DFT results

With r2SCAN with spin–orbit coupling, we obtain for Ba2HfSe4 in I4/mmm (remark: The undoped crystal's own electrons and holes change the coefficient by 10 μV/K or more up to 10¹⁸ per cm³ at 600 K and up to 10¹⁹ at 900 K, and the second set's often at heavier doping and lower temperature too. Those values, of which some even have their sign reversed, hang on the gap, and on giving electrons and holes the same relaxation time. r2SCAN usually makes a gap too narrow. HSE06 gives these bands a gap of 1.12 eV) a undoped conductivity over relaxation time (a, 600 K) of 0.0090 ×10¹⁸ per Ω m s, a undoped conductivity over relaxation time (a, 900 K) of 0.21 ×10¹⁸ per Ω m s, a undoped conductivity over relaxation time (c, 600 K) of 0.0019 ×10¹⁸ per Ω m s and a undoped conductivity over relaxation time (c, 900 K) of 0.032 ×10¹⁸ per Ω m s.